Calculated properties

Y5GaTe4 (I4/m) by r²SCAN+rVV10 → bulk modulus K 64 GPa
Sc2SnS4 (Cmcm) by DFT (r2SCAN) → bulk modulus K 63 GPa